First-principles data

Q: What does r2SCAN give for wurtzite MnO in P63mc?
A: The site magnetic moment (max.) is 3.88 Bohr magnetons, the spontaneous magnetization is 0.00 T and the energy advantage of parallel spin alignment over the best alternative arrangement is -225 meV per magnetic atom.
Measurements on MnO (Fm-3m) find an ordered moment of 4.79 μB (for Mn).

Task: estimate the r2SCAN+rVV10 result for Fm-3m BaO (100) covered by Im-3m Mo (110) (remark: this method failed a lab check: work of separation).
Answer: interfacial work of separation 1.17 J m-2

Task: estimate the r2SCAN+rVV10 with HSE06 band edges result for a BN/In2Se3-oct van der Waals heterostructure.
Answer: conduction-band edge of BN above that of In2Se3-oct 4.32 eV

Q: What does HSE06 + spin-orbit coupling give for the GaP0.0625As0.9375/AlP0.125As0.875 heterojunction, (001) orientation, at the in-plane lattice constant of GaAs?
A: The conduction-band edge of AlP0.125As0.875 above that of GaP0.0625As0.9375 is 0.00327 eV, the valence-band edge of GaP0.0625As0.9375 above that of AlP0.125As0.875 is 0.616 eV, the calculated energy gap of GaP0.0625As0.9375 is 1.35 eV and the calculated energy gap of AlP0.125As0.875 is 1.97 eV.

Q: What does r2SCAN with HSE06 band edges give for a Va_K center in K2ZrB2O6 in R-3m, rhombohedral (in the growth that favours it most) (remark: further charges may be stable)?
A: The formation energy (EF = Eg/2) is -0.16 eV.

Task: estimate the PBEsol + spin-orbit coupling result for blue gold (In2Au).
Answer: electron-phonon coupling strength 0.39, relative contribution of the three lowest phonon branches to λ 54 %, Tc 0.12 K, Tc^aniso 0.12 K, critical temperature Tc estimated with McMillan's equation 0.14 K and Allen–Dynes Tc 0.14 K
As measured, it has a superconducting temperature of 0.21 K.

Q: What does LDA give for Pt2Ta in I4/mmm, tetragonal?
A: The bulk elastic modulus is 292 GPa.

Task: estimate the r2SCAN with HSE06 band edges result for a Va_K center in Pt2KS3 in R-3m, rhombohedral (in the growth that favours it most) (remark: further charges may be stable).
Answer: formation energy (charge 0, Fermi level at VBM) 1.23 eV and formation energy (charge -1, Fermi level at VBM) 1.42 eV